We ran r²SCAN on stannite Cu2MnSnSe4 [I-42m] and found that its first moment of the normalized phonon density of states is 140 cm-1, its Debye temperature θD from the average phonon frequency is 269 K, its maximum phonon gap is 12 cm-1, its E_ZPE is 26.0 meV atom⁻¹ and its specific heat at constant volume at 298 K is 0.309 J/g·K.
When Al7BN8 [Cm] is calculated with r²SCAN, the Al phonon band center is 446 cm-1, the B phonon band center is 586 cm-1 and the N phonon band center is 632 cm-1.
When CuH10C10P2O2I [C2] is calculated with r²SCAN+rVV10, the Cu phonon band center is 143 cm-1, the H phonon band center is 1652 cm-1, the C phonon band center is 809 cm-1, the P phonon band center is 362 cm-1, the O phonon band center is 466 cm-1 and the I phonon band center is 77 cm-1.
We ran r²SCAN+rVV10 on GdCsSiS4 [P212121] and found that its Cs phonon band center is 56 cm-1, its Gd phonon band center is 101 cm-1, its Si phonon band center is 402 cm-1 and its S phonon band center is 242 cm-1.